Simulation summary

crystal & space group & case & theory & DOS near E$_{F}$ (about ±0.2 eV) [states/eV per atom] \\
\hline
Mo$_{2}$RuRh$_{3}$Si$_{2}$ & I4mm, no. 107 & uniaxially strained by -0.8% along [110] & LAK & 0.435 \\